Calculated properties

La₂RhIrAs₂O₂ [P-4m2, no. 115] by r2SCAN -> zz component of the La electric-field-gradient tensor in its principal axis system 4.26 ×10²¹ V/m², La-site field-gradient asymmetry parameter 0.06, abs(CQ) for La 21.2 MHz, highest La NQR frequency 4.54 MHz, Rh-site field-gradient asymmetry parameter 0.00
Hg₃TeS₂F₆ [P-3m1, no. 164] by r2SCAN+rVV10 -> zz component of the F electric-field-gradient tensor in its principal axis system 9.12 ×10²¹ V/m², F-site field-gradient asymmetry parameter 0.26
Zr3Cu4Si2 [P-62m] by r2SCAN -> zz component of the Zr electric-field-gradient tensor in its principal axis system -3.71 ×10²¹ V/m², Zr-site field-gradient asymmetry parameter 0.12, abs(CQ) for Zr 15.8 MHz, highest Zr NQR frequency 4.72 MHz, zz component of the Si electric-field-gradient tensor in its principal axis system -1.89 ×10²¹ V/m², Si-site field-gradient asymmetry parameter 0.00
SrIrPdGa₂ [P4/nmm, no. 129] by r2SCAN -> zz component of the Sr electric-field-gradient tensor in its principal axis system -0.82 ×10²¹ V/m², Sr-site field-gradient asymmetry parameter 0.00, abs(CQ) for Sr 6.06 MHz, highest Sr NQR frequency 1.01 MHz, zz component of the Pd electric-field-gradient tensor in its principal axis system -3.78 ×10²¹ V/m², Pd-site field-gradient asymmetry parameter 0.00
Sr₃Ga₂GeSi [Imm2, no. 44] by r2SCAN -> zz component of the Ge electric-field-gradient tensor in its principal axis system -4.83 ×10²¹ V/m², Ge-site field-gradient asymmetry parameter 0.67, abs(CQ) for Ge 22.9 MHz, highest Ge NQR frequency 3.67 MHz, zz component of the Si electric-field-gradient tensor in its principal axis system -1.77 ×10²¹ V/m², Si-site field-gradient asymmetry parameter 0.88
Ca2Rh2As [Fdd2] by r2SCAN -> zz component of the Ca electric-field-gradient tensor in its principal axis system -3.34 ×10²¹ V/m², Ca-site field-gradient asymmetry parameter 0.95, abs(CQ) for Ca 3.29 MHz, highest Ca NQR frequency 0.636 MHz, zz component of the Rh electric-field-gradient tensor in its principal axis system -10.0 ×10²¹ V/m², Rh-site field-gradient asymmetry parameter 0.59
Y₄Te₃Se₂S₂ [C2/m, no. 12] by r2SCAN+rVV10 -> zz component of the Y electric-field-gradient tensor in its principal axis system 2.69 ×10²¹ V/m², Y-site field-gradient asymmetry parameter 0.78, zz component of the Se electric-field-gradient tensor in its principal axis system -2.95 ×10²¹ V/m², Se-site field-gradient asymmetry parameter 0.30, zz component of the S electric-field-gradient tensor in its principal axis system -0.31 ×10²¹ V/m², S-site field-gradient asymmetry parameter 0.77
CaTi2Bi2O [P4/mmm] by r2SCAN -> zz component of the Ca electric-field-gradient tensor in its principal axis system 0.21 ×10²¹ V/m², Ca-site field-gradient asymmetry parameter 0.69, abs(CQ) for Ca 0.210 MHz, highest Ca NQR frequency 0.043 MHz, zz component of the Ti electric-field-gradient tensor in its principal axis system 7.98 ×10²¹ V/m², Ti-site field-gradient asymmetry parameter 0.39
GeO [Pbcm, no. 57] by r2SCAN+rVV10 -> zz component of the Ge electric-field-gradient tensor in its principal axis system -19.8 ×10²¹ V/m², Ge-site field-gradient asymmetry parameter 0.67, abs(CQ) for Ge 93.9 MHz, highest Ge NQR frequency 15.1 MHz, zz component of the O electric-field-gradient tensor in its principal axis system 5.81 ×10²¹ V/m², O-site field-gradient asymmetry parameter 0.28
La₂NiPt₄Ga₃ [P-4m2, no. 115] by r2SCAN -> zz component of the La electric-field-gradient tensor in its principal axis system 3.57 ×10²¹ V/m², La-site field-gradient asymmetry parameter 0.68, abs(CQ) for La 17.8 MHz, highest La NQR frequency 3.62 MHz, zz component of the Ni electric-field-gradient tensor in its principal axis system -2.87 ×10²¹ V/m², Ni-site field-gradient asymmetry parameter 0.00
La₂GeI₂ [R-3m, no. 166] by r2SCAN+rVV10 -> zz component of the La electric-field-gradient tensor in its principal axis system -0.059 ×10²¹ V/m², La-site field-gradient asymmetry parameter 0.00, abs(CQ) for La 0.294 MHz, highest La NQR frequency 0.063 MHz, zz component of the Ge electric-field-gradient tensor in its principal axis system 0.25 ×10²¹ V/m², Ge-site field-gradient asymmetry parameter 0.00
K₂HfTeO₆ [Fm-3m, no. 225] by r2SCAN -> zz component of the K electric-field-gradient tensor in its principal axis system 0.00 ×10²¹ V/m², zz component of the Hf electric-field-gradient tensor in its principal axis system 0.00 ×10²¹ V/m², zz component of the Te electric-field-gradient tensor in its principal axis system 0.00 ×10²¹ V/m², zz component of the O electric-field-gradient tensor in its principal axis system 12.1 ×10²¹ V/m², O-site field-gradient asymmetry parameter 0.00, abs(CQ) for O 7.50 MHz
TiMnSb [Pnma, no. 62] by r2SCAN -> zz component of the Ti electric-field-gradient tensor in its principal axis system -2.36 ×10²¹ V/m², Ti-site field-gradient asymmetry parameter 0.09, abs(CQ) for Ti 14.1 MHz, highest Ti NQR frequency 3.02 MHz, zz component of the Mn electric-field-gradient tensor in its principal axis system 1.94 ×10²¹ V/m², Mn-site field-gradient asymmetry parameter 0.67
CaRhPdAs₂ [I-4m2, no. 119] by r2SCAN -> zz component of the Ca electric-field-gradient tensor in its principal axis system -0.73 ×10²¹ V/m², Ca-site field-gradient asymmetry parameter 0.00, abs(CQ) for Ca 0.716 MHz, highest Ca NQR frequency 0.153 MHz, zz component of the Rh electric-field-gradient tensor in its principal axis system 0.77 ×10²¹ V/m², Rh-site field-gradient asymmetry parameter 0.00
Ca2AuGe [P21/m] by r2SCAN -> zz component of the Ge electric-field-gradient tensor in its principal axis system 4.87 ×10²¹ V/m², Ge-site field-gradient asymmetry parameter 0.88, abs(CQ) for Ge 23.1 MHz, highest Ge NQR frequency 3.60 MHz
K₂CoI₄ [P2₁/m, no. 11] by r2SCAN+U+rVV10 -> zz component of the Co electric-field-gradient tensor in its principal axis system 1.08 ×10²¹ V/m², Co-site field-gradient asymmetry parameter 0.30, abs(CQ) for Co 11.0 MHz, highest Co NQR frequency 2.33 MHz
Sr₃Al₃TaSi₂O₁₄ [P321, no. 150] by r2SCAN -> zz component of the Sr electric-field-gradient tensor in its principal axis system 3.77 ×10²¹ V/m², Sr-site field-gradient asymmetry parameter 0.10, abs(CQ) for Sr 27.8 MHz, highest Sr NQR frequency 4.62 MHz, zz component of the Al electric-field-gradient tensor in its principal axis system -2.23 ×10²¹ V/m², Al-site field-gradient asymmetry parameter 0.04
AgCu₃In₄Te₈ [P1, no. 1] by r2SCAN+rVV10 -> zz component of the Ag electric-field-gradient tensor in its principal axis system 0.28 ×10²¹ V/m², Ag-site field-gradient asymmetry parameter 0.89
Fe₆NiPt [Cmmm, no. 65] by r2SCAN -> zz component of the Ni electric-field-gradient tensor in its principal axis system -3.16 ×10²¹ V/m², Ni-site field-gradient asymmetry parameter 0.26, abs(CQ) for Ni 12.4 MHz, highest Ni NQR frequency 6.26 MHz
Li₂PdRhF₈ [Cmmm, no. 65] by r2SCAN -> zz component of the Li electric-field-gradient tensor in its principal axis system 0.055 ×10²¹ V/m², Li-site field-gradient asymmetry parameter 0.63, abs(CQ) for Li 0.053 MHz, highest Li NQR frequency 0.028 MHz, zz component of the Rh electric-field-gradient tensor in its principal axis system -12.0 ×10²¹ V/m², Rh-site field-gradient asymmetry parameter 0.32
Sr₃CoNbO₇ [I4₁cd, no. 110] by r2SCAN+U -> zz component of the Co electric-field-gradient tensor in its principal axis system 9.10 ×10²¹ V/m², Co-site field-gradient asymmetry parameter 0.24, abs(CQ) for Co 92.4 MHz, highest Co NQR frequency 19.7 MHz, zz component of the Nb electric-field-gradient tensor in its principal axis system -7.21 ×10²¹ V/m², Nb-site field-gradient asymmetry parameter 0.01
SrAg2F4 [Cmmm] by r2SCAN -> zz component of the Ag electric-field-gradient tensor in its principal axis system 2.92 ×10²¹ V/m², Ag-site field-gradient asymmetry parameter 0.67, zz component of the Sr electric-field-gradient tensor in its principal axis system -6.95 ×10²¹ V/m², Sr-site field-gradient asymmetry parameter 0.57, abs(CQ) for Sr 51.2 MHz, highest Sr NQR frequency 8.31 MHz
Mg₅Ag [R32, no. 155] by r2SCAN -> zz component of the Ag electric-field-gradient tensor in its principal axis system 0.72 ×10²¹ V/m², Ag-site field-gradient asymmetry parameter 0.00
Ag₂CuF₅ [Pbam, no. 55] by r2SCAN+U -> zz component of the Ag electric-field-gradient tensor in its principal axis system -10.4 ×10²¹ V/m², Ag-site field-gradient asymmetry parameter 0.23, zz component of the Cu electric-field-gradient tensor in its principal axis system 26.0 ×10²¹ V/m², Cu-site field-gradient asymmetry parameter 0.24, abs(CQ) for Cu 138 MHz, highest Cu NQR frequency 69.8 MHz
Li₂ScSbO [P4/mmm, no. 123] by r2SCAN -> zz component of the O electric-field-gradient tensor in its principal axis system -0.82 ×10²¹ V/m², O-site field-gradient asymmetry parameter 0.00, abs(CQ) for O 0.508 MHz, highest O NQR frequency 0.152 MHz
Ca₂ScIr₇P₃ [Cm, no. 8] by r2SCAN -> zz component of the Sc electric-field-gradient tensor in its principal axis system -0.50 ×10²¹ V/m², Sc-site field-gradient asymmetry parameter 0.95, abs(CQ) for Sc 2.64 MHz, highest Sc NQR frequency 0.510 MHz
YVO₄ [P4/nbm, no. 125] by r2SCAN -> zz component of the O electric-field-gradient tensor in its principal axis system -4.00 ×10²¹ V/m², O-site field-gradient asymmetry parameter 0.68, abs(CQ) for O 2.48 MHz, highest O NQR frequency 0.691 MHz
La2NiRhBi4 [P-4m2] by r2SCAN+rVV10 -> zz component of the La electric-field-gradient tensor in its principal axis system -3.55 ×10²¹ V/m², La-site field-gradient asymmetry parameter 0.55, abs(CQ) for La 17.7 MHz, highest La NQR frequency 3.67 MHz, zz component of the Ni electric-field-gradient tensor in its principal axis system 2.02 ×10²¹ V/m², Ni-site field-gradient asymmetry parameter 0.00
In₃HfF₉ [Cc, no. 9] by r2SCAN -> zz component of the Hf electric-field-gradient tensor in its principal axis system 12.7 ×10²¹ V/m², Hf-site field-gradient asymmetry parameter 0.93, abs(CQ) for Hf 1035 MHz, highest Hf NQR frequency 201 MHz
TaPd12Zn3 [P4/mmm] by r2SCAN -> zz component of the Ta electric-field-gradient tensor in its principal axis system -1.66 ×10²¹ V/m², Ta-site field-gradient asymmetry parameter 0.00, abs(CQ) for Ta 127 MHz, highest Ta NQR frequency 27.3 MHz
Rb3Tl3CaBr8 [R-3m] by r2SCAN+rVV10 -> zz component of the Ca electric-field-gradient tensor in its principal axis system 0.097 ×10²¹ V/m², Ca-site field-gradient asymmetry parameter 0.00, abs(CQ) for Ca 0.095 MHz, highest Ca NQR frequency 0.020 MHz
Na₄Ag₃BaF₁₂ [Im-3, no. 204] by r2SCAN -> zz component of the Na electric-field-gradient tensor in its principal axis system 0.129 ×10²¹ V/m², Na-site field-gradient asymmetry parameter 0.00, abs(CQ) for Na 0.323 MHz, highest Na NQR frequency 0.162 MHz, zz component of the Ag electric-field-gradient tensor in its principal axis system 5.92 ×10²¹ V/m², Ag-site field-gradient asymmetry parameter 0.83